Computed values

formula & space group & theory & result \\
\hline
monoclinic GaAlS$_3$ & C2/m & r2SCAN+rVV10 & nearest neighbours (Ga–S) 2.18 Å; nearest neighbours (Al–S) 2.32 Å \\
cubic Ba$_{17}$Ca$_{12}$ & I$\bar{4}$3m & r2SCAN & nearest neighbours (Ca–Ca) 3.86 Å; nearest neighbours (Ba–Ca) 4.20 Å; nearest neighbours (Ba–Ba) 4.23 Å \\
rhombohedral Ni(SO$_4$)$_2$ & R3 & r2SCAN+U & nearest neighbours (S–O) 1.45 Å; nearest neighbours (Ni–O) 2.02 Å \\
trigonal K$_3$Li(SeO$_3$)$_2$ & P$\bar{3}$m1 & r2SCAN & nearest neighbours (Se–O) 1.69 Å; nearest neighbours (Li–O) 2.29 Å; nearest neighbours (K–O) 2.72 Å \\
trigonal Ba$_2$Cd$_2$O$_2$TeS & P3m1 & r2SCAN+rVV10 & nearest neighbours (Cd–O) 2.12 Å; nearest neighbours (Ba–O) 2.58 Å; nearest neighbours (Cd–S) 2.62 Å; nearest neighbours (Cd–Te) 2.79 Å \\
C9H7NS & P212121 & r2SCAN+rVV10 & nearest neighbours (C–H) 1.08 Å; nearest neighbours (C–N) 1.33 Å; nearest neighbours (C–C) 1.37 Å; nearest neighbours (C–S) 1.71 Å \\
orthorhombic LaCu$_2$Au & Cmcm & r2SCAN & nearest neighbours (Cu–Cu) 2.45 Å; nearest neighbours (Cu–Au) 2.71 Å; nearest neighbours (La–Au) 3.06 Å \\
cubic Rb$_2$NaInF$_6$ & Fm$\bar{3}$m & r2SCAN & nearest neighbours (In–F) 2.08 Å; nearest neighbours (Na–F) 2.25 Å; nearest neighbours (Rb–F) 3.06 Å \\
tetragonal LaHfZrIr$_2$ & I$\bar{4}$m2 & r2SCAN & nearest neighbours (Ir–Ir) 2.63 Å; nearest neighbours (Hf–Ir) 2.68 Å; nearest neighbours (Zr–Ir) 2.68 Å; nearest neighbours (La–Ir) 3.47 Å \\
orthorhombic Ag$_2$SeBr$_5$ & Cmcm & r2SCAN+rVV10 & nearest neighbours (Se–Br) 2.49 Å; nearest neighbours (Ag–Br) 2.72 Å \\
MnTe2 & R-3m & r2SCAN+rVV10 & nearest neighbours (Mn–Te) 2.71 Å \\
tetragonal La$_2$MgIr$_4$Si$_3$ & P$\bar{4}$m2 & r2SCAN & nearest neighbours (Ir–Si) 2.43 Å; nearest neighbours (Mg–Ir) 2.57 Å; nearest neighbours (La–Ir) 3.15 Å \\
Mg2PaNpO8 & Cmmm & r2SCAN & nearest neighbours (Np–O) 1.91 Å; nearest neighbours (Pa–O) 2.02 Å; nearest neighbours (Mg–O) 2.03 Å \\
Y6Co2Ag & Immm & r2SCAN & nearest neighbours (Co–Co) 2.18 Å; nearest neighbours (Y–Co) 2.76 Å; nearest neighbours (Y–Ag) 3.05 Å \\
tetragonal HfNi$_5$Sb & P4/mmm & r2SCAN & nearest neighbours (Ni–Sb) 2.55 Å; nearest neighbours (Hf–Ni) 2.61 Å \\
orthorhombic La$_2$Sn & Pnma & r2SCAN & nearest neighbours (La–Sn) 3.34 Å \\